Simulation summary

r2SCAN+rVV10 gives Sr<sub>2</sub>Ca<sub>4</sub>Sb<sub>3</sub>F<sub>2</sub> in I4/mmm a N_4d(E<sub>F</sub>) of Sr in states/(eV·Sr atom) of 0.87, a N_3d(E<sub>F</sub>) of Ca in states/(eV·Ca atom) of 0.62, a N_5s(E<sub>F</sub>) of Sb in states/(eV·Sb atom) of 0.002, a N_5p(E<sub>F</sub>) of Sb in states/(eV·Sb atom) of 0.045 and a N_2p(E<sub>F</sub>) of F in states/(eV·F atom) of 0.028.
r2SCAN+rVV10 gives Rb<sub>3</sub>AuPo in P6<sub>3</sub>/m a N_5d(E<sub>F</sub>) of Au in states/(eV·Au atom) of 0.014 and a N_6p(E<sub>F</sub>) of Po in states/(eV·Po atom) of 0.13.
r2SCAN predicts that BaSr<sub>4</sub>Zn<sub>5</sub> in P4/mmm has a N_5d(E<sub>F</sub>) of Ba in states/(eV·Ba atom) of 0.84, a N_4d(E<sub>F</sub>) of Sr in states/(eV·Sr atom) of 0.76 and a N_3d(E<sub>F</sub>) of Zn in states/(eV·Zn atom) of 0.005.
r2SCAN predicts that MoNi<sub>6</sub>Zn in P4/mmm has a N_4d(E<sub>F</sub>) of Mo in states/(eV·Mo atom) of 0.61, a N_3d(E<sub>F</sub>) of Ni in states/(eV·Ni atom) of 0.19 and a N_3d(E<sub>F</sub>) of Zn in states/(eV·Zn atom) of 0.002.
r2SCAN predicts that PdAuBi<sub>2</sub> in P-3m1 has a N_4d(E<sub>F</sub>) of Pd in states/(eV·Pd atom) of 0.19, a N_5d(E<sub>F</sub>) of Au in states/(eV·Au atom) of 0.11, a N_6s(E<sub>F</sub>) of Bi in states/(eV·Bi atom) of 0.033 and a N_6p(E<sub>F</sub>) of Bi in states/(eV·Bi atom) of 0.52.
r2SCAN predicts that Mo<sub>2</sub>Rh<sub>4</sub>Pt<sub>3</sub> in C2/m has a N_4d(E<sub>F</sub>) of Mo in states/(eV·Mo atom) of 1.07, a N_4d(E<sub>F</sub>) of Rh in states/(eV·Rh atom) of 1.07 and a N_5d(E<sub>F</sub>) of Pt in states/(eV·Pt atom) of 0.65.
r2SCAN gives Ca7Sb3N2 in Cmmm a N_3d(E<sub>F</sub>) of Ca in states/(eV·Ca atom) of 0.13, a N_5s(E<sub>F</sub>) of Sb in states/(eV·Sb atom) of 0.039, a N_5p(E<sub>F</sub>) of Sb in states/(eV·Sb atom) of 0.86 and a N_2p(E<sub>F</sub>) of N in states/(eV·N atom) of 0.20.
r2SCAN+rVV10 gives Ba<sub>2</sub>CaPt<sub>4</sub>Sb<sub>3</sub> in P-4m2 a N_5d(E<sub>F</sub>) of Ba in states/(eV·Ba atom) of 0.46, a N_3d(E<sub>F</sub>) of Ca in states/(eV·Ca atom) of 0.20, a N_5d(E<sub>F</sub>) of Pt in states/(eV·Pt atom) of 0.31, a N_5s(E<sub>F</sub>) of Sb in states/(eV·Sb atom) of 0.039 and a N_5p(E<sub>F</sub>) of Sb in states/(eV·Sb atom) of 0.43.